{"compound": "BeScSi", "space_group": "P63/mmc", "system": "spin-orbit: if heavy", "method": "phonons alone in r²SCAN, at 300 K", "ρph(300 K) [micro-ohm cm]": 14.35, "r2SCAN electron mean free path at room temperature, including any spin-orbit correction [nm]": 9.5}
{"compound": "Ti2MgN3", "space_group": "Immm", "system": "spin-orbit: if heavy", "method": "phonons alone in r²SCAN, at 300 K", "ρph(300 K) [micro-ohm cm]": 26.32, "r2SCAN electron mean free path at room temperature, including any spin-orbit correction [nm]": 5.5}